Simulation summary

CsGaH4 in F-43m | HSE06 hybrid DFT | unit cell volume: 505.6 Å³ | number of atoms in the cell: 24
TcCl4 in P2/c | r2SCAN+rVV10 | unit cell volume (20 atoms): 483.0 Å³